First-principles data

r2SCAN gives BaFeNiCuGe2 (P-6m2) a unit-cell volume (Z = 2) of 224.0 Å³ and a volume per atom of 18.67 Å³.
PET-OMat-S (machine-learned potential) gives ordered In0.5Al0.5N (P3m1) a cell volume (4 atoms) of 53.00 Å³.
SevenNet-l3i5 (machine-learned potential) predicts that BaPbF4 (P4/mmm) has a unit-cell volume (6 atoms) of 115.5 Å³ and a volume per atom of 19.26 Å³.
PBE predicts that beta-NaS has a volume of the unit cell of 181.9 Å³ and a number of atoms in the cell of 8.